{"formula": "monoclinic Ti4CrWAl2Ga2", "sg": "Pm", "case": "SL with (m, n) = (4, 4)", "xc": "DFT-PBEsol", "density of states within about 0.4 eV of the Fermi level [states/eV per atom]": 0.711, "spin polarisation near the Fermi level [%]": -16.95}
{"formula": "rhombohedral Cd3Al2Te6", "sg": "R3", "xc": "DFT-PBEsol", "hole mass (harmonic mean over directions) [m_e]": 0.384, "shear modulus (Hill average) [GPa]": 13.04, "Young's modulus (Hill average) [GPa]": 33.90, "elastic constant C11 [GPa]": 40.32, "elastic constant C12 [GPa]": 18.43}
{"formula": "monoclinic K2WCl2F4", "sg": "C2/m", "xc": "r2SCAN+U", "electrons per atom (filled shells, K 3p)": 6.0, "band centre from the valence band top (filled shells, K 3p) [eV]": -12.49, "electrons per atom (filled shells, W 5d)": 3.4, "band centre from the valence band top (filled shells, W 5d) [eV]": -3.72, "electrons per atom (filled shells, Cl 3p)": 5.6, "band centre from the valence band top (filled shells, Cl 3p) [eV]": -2.67}
{"formula": "cubic MgFe22B6", "sg": "Fm-3m", "xc": "DFT-r2SCAN", "site moments (Mg) [μB]": -0.11, "site moments (B) [μB]": -0.22}
{"formula": "tetragonal Fe2C", "sg": "I4/mcm", "xc": "DFT-r2SCAN", "lowest optical phonon at the zone centre (negative if imaginary) [cm⁻¹]": 154.4}
{"formula": "tetragonal KCu2Se2", "sg": "I4/mmm", "xc": "DFT-r2SCAN", "elastic constant (C11) [GPa]": 72.1, "elastic constant (C12) [GPa]": 15.8, "elastic constant (C13) [GPa]": 30.8, "elastic constant (C33) [GPa]": 44.9, "elastic constant (C44) [GPa]": 15.9, "elastic constant (C66) [GPa]": 15.5}
{"formula": "orthorhombic Ni3Pt2Ga8", "sg": "Cmmm", "xc": "DFT-r2SCAN", "mean Bader charge (Ni) [e]": -0.47, "mean Bader charge (Pt) [e]": -1.27, "mean Bader charge (Ga) [e]": 0.49}
{"formula": "triclinic NaAg2UCl8", "sg": "P-1", "xc": "r2SCAN+U", "mean electron effective mass [electron masses]": 13.00}
{"formula": "monoclinic Ca2Cu2Ga", "sg": "C2/c", "xc": "DFT-PBEsol", "formation energy [eV per atom]": -0.27}
{"formula": "Cu2SiTe3", "sg": "Cc", "case": "self-trapped hole", "xc": "r2SCAN+rVV10", "remark": "no self-trapped carrier was found", "trapping energy [eV]": 0.00}
{"formula": "monoclinic Cu2B2Se3S", "sg": "C2", "xc": "DFT-HSE06", "computed band gap [eV]": 2.36}
{"formula": "monoclinic FeCo3Pt2", "sg": "P2/m", "xc": "PET-OMat-S (machine-learned potential)", "formation energy [eV per atom]": -0.07}